Zr3Ni16Ru4P6 (Cm)
functional: PBEsol
net moment per formula unit: 0.00 μB

KH4F5 (Cmcm)
functional: r2SCAN+rVV10
net moment per formula unit: 0.00 μB

InSb2Se3 (C2/m)
functional: HSE06
net moment per formula unit: 0.00 μB

Ag3Fe2Br8 (C2/m)
functional: r2SCAN+U+rVV10
net moment per formula unit: 0.00 μB